DFT results

crystal, symmetry, functional, "abs. cross section per particle volume (small sphere in water, 400–700 nm) [μm²/μm³]", "abs. cross section per particle volume (small sphere in water, 700–1350 nm) [μm²/μm³]"
Au3Pt3Te8, "R-3m, rhombohedral", r2SCAN+rVV10, 17, 6.5
Co3CaSi2, "P6/mmm, hexagonal", DFT (r2SCAN), 24, 5.5
Ru3La2Si, "R-3m, rhombohedral", DFT (r2SCAN), 13, 3.7
In2ZnCu5, "P4/mmm, tetragonal", DFT (r2SCAN), 17, 3.9
AcPd4Cd, F-43m, DFT (r2SCAN), 17, 4.8
InAu2Te4, "I41/amd, tetragonal", r2SCAN+rVV10, 16, 3.7
Zn2Rh3La, "P6/mmm, hexagonal", DFT (r2SCAN), 20, 3.8
PtCaSr2Ba, "P4/mmm, tetragonal", DFT (r2SCAN), 48, 7.3